Computed values

HSE06 run on RbBrCl2 (R-3m) finished: Debye temperature derived from elastic moduli = 116.0 K
PBEsol run on WGaAlO6 (P-31c) finished: Debye temperature derived from elastic moduli = 598.6 K
PET-OMat-S (machine-learned potential) run on CoMg3Zn5 (P-62m) finished: Debye temperature derived from elastic moduli = 320.4 K
PBEsol run on InZnPtBa (R3m) finished: Debye temperature derived from elastic moduli = 168.3 K
HSE06 run on CuPtTi (P-6m2) finished: Debye temperature derived from elastic moduli = 224.2 K
PBEsol run on Mg2CdS2Se (R3m) finished: Debye temperature derived from elastic moduli = 252.4 K
MACE-MPA-0 (machine-learned potential) run on WTiSi2O8 (Imm2) finished: Debye temperature derived from elastic moduli = 666.2 K
PBEsol run on MgGeP2O8 (C2/m) finished: Debye temperature derived from elastic moduli = 656.6 K
PBEsol run on InAlPd6 (R-3m), 2 + 2 superlattice finished: Debye temperature derived from elastic moduli = 298.7 K
PBEsol run on Fr2SbIBr4 (I4mm) finished: Debye temperature derived from elastic moduli = 97.67 K
MACE-MPA-0 (machine-learned potential) run on SiGe5 (P2_1/m) finished: Debye temperature derived from elastic moduli = 353.7 K
PBEsol run on Cd2Mg2S3Se (R3m) finished: Debye temperature derived from elastic moduli = 243.1 K